r2SCAN+rVV10 run on β-tin monoselenide, +3% biaxial (001) strain at constant perpendicular cell length finished: mean nearest-neighbour distance = 2.700 Å, shortest center-to-vertex distance in the Se coordination polyhedron = 2.700 Å, distance from Se to its farthest first-shell neighbor = 3.048 Å
r2SCAN run on ZnTl2Se4 (I-4), with the lattice vectors of ZnIn2Se4 finished: mean nearest-neighbour distance = 2.517 Å, average of the 4 shortest interatomic distances from the Tl site = 2.671 Å